compound, space group, theory, result
LiZr3Zn4, Im-3m, r2SCAN, cell volume V (16 atoms) 286.2 Å³
Cd5 S3 Se1 Te1, Imm2, r2SCAN, unit-cell volume 557.3 Å³; number of atoms in the cell 20
B1 Ir6 Y2, Fm-3m, HSEsol, unit cell volume (36 atoms) 533.3 Å³
Bi1 Pd2 Te3, P-3m1, r2SCAN+rVV10, cell volume 301.3 Å³; number of formula units Z 2; volume per atom 25.11 Å³
Al4 Fe8 Hf1, I4/mmm, r2SCAN, cell volume V (Z = 2) 347.9 Å³
B1 C1 Na1, P63/mmc, r2SCAN, volume of the conventional unit cell (Z = 2) 57.06 Å³
Mn2FeIr2CoGa2, P-4m2, MACE-MPA-0 (machine-learned potential), volume of the unit cell (8 atoms) 106.0 Å³; volume per atom 13.25 Å³
Bi1 Sb5 Se9, P31m, r2SCAN+D3(BJ), unit cell volume 418.0 Å³; number of atoms in the cell 15
CsRbY2Cd2N4, P222, PBEsol, volume of the unit cell (10 atoms) 246.0 Å³; volume per atom 24.60 Å³
sodium hexafluorophosphate (NaPF6), Fm-3m, AM05, unit cell volume (32 atoms) 484.3 Å³
Co1 Ge5 Pd2 Sb3, P1, r2SCAN, unit cell volume (11 atoms) 220.5 Å³
TaRh4Al5, P4/mmm, r2SCAN, volume of the conventional unit cell (10 atoms) 138.6 Å³
Ba2 O6 Ta1 Ti1, P4/mmm, HSE06, conventional cell volume (10 atoms) 131.6 Å³; volume per atom 13.16 Å³
Ti1 W4, Fmmm, EAM (force field), volume of the conventional unit cell 323.8 Å³; number of formula units Z 4; volume per atom 16.19 Å³
Co12 Fe1 Mn3, P4/mmm, MEAM (force field), cell volume (Z = 1) 179.3 Å³
Ir3Rh2, I4/mmm, r2SCAN, conventional cell volume 140.1 Å³; number of atoms in the cell 10
Cd2 Hg4 O1 S1 Te4, C2, r2SCAN, unit cell volume (24 atoms) 715.9 Å³
Bi1 La1 Rb2 Te4, P2/m, r2SCAN, unit cell volume 323.1 Å³; number of atoms in the cell 8
double perovskite Cs2AgInF6, Fm-3m, r2SCAN+rVV10, volume of the unit cell 726.0 Å³; number of atoms in the cell 40
Al2 In1 N4 Sc1, P3m1, r2SCAN, unit cell volume 101.2 Å³; number of formula units Z 1
Ga3 S4 Te4 Tl1, P1, r2SCAN, cell volume 333.8 Å³; number of atoms in the cell 12
MgV2O4, I-4, r2SCAN+U, unit cell volume (14 atoms) 195.3 Å³; volume per atom 13.95 Å³
cubic cadmium sulfide, F-43m, PBE, conventional cell volume 209.1 Å³; number of atoms in the cell 8
As3 Ca5, P63/mcm, r2SCAN, volume of the conventional unit cell 422.4 Å³; number of atoms in the cell 16